{"compound": "Ti(0001)/MoSi2N4 monolayer contact", "method": "r2SCAN+rVV10 with HSE06 band edges", "remark": "this method failed a lab check: a barrier's change between two contacts, against spectra", "Schottky barrier to the conduction band [eV]": 0.196, "Schottky barrier to the valence band [eV]": 2.181}